Calculated properties

HSE predicts that LaGaTeSe (space group Pm) has a mean distance from the Ga site to its 3 nearest neighbours of 2.713 Å.